Computed values

r2SCAN+rVV10 run on AlSiAsSe (#156) finished: average phonon frequency of the Al atoms = 307 cm^-1, average phonon frequency of the Si atoms = 328 cm^-1, average phonon frequency of the As atoms = 164 cm^-1, average phonon frequency of the Se atoms = 150 cm^-1